First-principles data

At the r²SCAN with HSE06 band edges level, the Mg$_{Ga}$ defect in monoclinic GaAlO$_{3}$ (remark: further charges may be stable) shows a zero phonon line (electron capture at charge 0) of 3.58 eV, a relaxation energy (electron capture at charge 0) of 1.26 eV, a mean phonon energy (electron capture at charge 0) of 70 meV, a lower bound on the Huang Rhys factor (electron capture at charge 0) of 18.1, a classical barrier to nonradiative capture (electron capture at charge 0) of 1.06 eV and an emission peak if radiative (electron capture at charge 0) of 2.32 eV.
According to r2SCAN meta-GGA, post-perovskite NaZnF$_{3}$ (Cmcm) (temperature: 300 K) has a median speed (heat carriers along the worst direction) of 1.9 km/s and a median lifetime (heat carriers along the worst direction) of 3.5 ps.